r2SCAN meta-GGA run on LaGdNi4In2 in Pmm2 finished: unit cell volume = 148.7 Å³, number of formula units Z = 1
DFT (PBEsol) run on BaMg2Cu2 in I4/mmm finished: unit-cell volume = 227.2 Å³, number of formula units Z = 2
r2SCAN meta-GGA run on Ca5Y4Os3O18 in Pc finished: unit cell volume (60 atoms) = 768.6 Å³
SCAN run on Ga2AlPAs2 in P3m1 finished: volume of the conventional unit cell = 131.3 Å³, number of formula units Z = 1
DFT-LDA run on TiWCuAl in F-43m finished: unit cell volume = 224.6 Å³, number of atoms in the cell = 16, volume per atom = 14.04 Å³
r2SCAN meta-GGA run on CaTb3Y12N16 in R3m finished: unit cell volume (hexagonal axes, Z = 3) = 1416 Å³
r2SCAN meta-GGA run on PbNiF4 in P21/c finished: cell volume V (Z = 4) = 327.1 Å³
r2SCAN meta-GGA run on Ti2TaSi5Ge in P1 finished: volume of the conventional unit cell = 129.6 Å³, number of atoms in the cell = 9
DFT-LDA run on MgLaLuO4 in I4mm finished: unit-cell volume (Z = 2) = 168.6 Å³
r2SCAN meta-GGA run on PdTl2 in I4/mcm finished: volume of the unit cell (Z = 4) = 270.2 Å³
r2SCAN meta-GGA run on Ba5GeN2 in Pnma finished: volume of the conventional unit cell = 986.6 Å³, number of formula units Z = 4
r2SCAN meta-GGA run on LiPaPt6 in P4/mmm finished: unit-cell volume (Z = 1) = 129.8 Å³
AM05 run on LiRuGa2 in Fm-3m finished: cell volume V (Z = 4) = 213.2 Å³
r2SCAN+D3(BJ)-ATM run on CdGa2HfO6 in P-3m1 finished: cell volume = 116.8 Å³, number of atoms in the cell = 10
vdW-DF2 run on Ni2GaZn in P63/mmc finished: unit cell volume = 116.2 Å³, number of formula units Z = 2
PBE+U run on Ba3B2Mn3O12 in P-62m finished: unit cell volume = 252.2 Å³, number of formula units Z = 1
PET-MAD-S 1.6 (machine-learned potential) run on CdSnSeTe in P3m1 finished: cell volume (4 atoms) = 136.8 Å³
DFT (PBEsol) run on Cu6TeSe6 in R-3m finished: volume of the unit cell (hexagonal axes) = 797.7 Å³, number of atoms in the cell = 39
PET-OMat-S (machine-learned potential) run on BST50 in P4/mmm finished: conventional cell volume (10 atoms) = 126.9 Å³
N12 run on CdZn4Se3Te2 in R3m finished: cell volume V (hexagonal axes) = 776.1 Å³, number of formula units Z = 3
DFT (PBE) run on Rb2FCl in Pma2 finished: volume of the conventional unit cell = 264.4 Å³, number of formula units Z = 2
r2SCAN meta-GGA run on CoNi2Cd in P4/mmm finished: volume of the unit cell (4 atoms) = 51.07 Å³
r2SCAN meta-GGA run on BeGaAsTe in Pmn21 finished: conventional cell volume (Z = 2) = 181.4 Å³
DFT (PBEsol) run on Zr4TeSe in C2/m finished: cell volume V = 537.3 Å³, number of atoms in the cell = 24
DFT (PBEsol) run on zinc telluride in P63/mmc finished: cell volume V = 91.43 Å³, number of formula units Z = 2
rVV10 run on C6H18N8O6S2 in P-1 finished: unit cell volume (40 atoms) = 363.8 Å³
DFT (PBEsol) run on Na2Cd3Se4 in P-43m finished: unit-cell volume (9 atoms) = 249.9 Å³, volume per atom = 27.76 Å³
MS-PBEl run on silver aluminate in P63/mmc finished: unit cell volume = 89.70 Å³, number of formula units Z = 2, volume per atom = 11.21 Å³
r2SCAN0 run on Mn3Sn in P63/mmc finished: cell volume V (Z = 2) = 151.1 Å³
LAK run on CaMgSi in Pnma finished: conventional cell volume (Z = 4) = 312.8 Å³, volume per atom = 26.07 Å³
BLYP run on Ca2Mg5Si8O22(OH)2 in C2/m finished: unit cell volume = 967.6 Å³, number of atoms in the cell = 82, volume per atom = 11.80 Å³
r2SCAN meta-GGA run on AgCoS2 in P63/mmc finished: cell volume V = 137.3 Å³, number of formula units Z = 2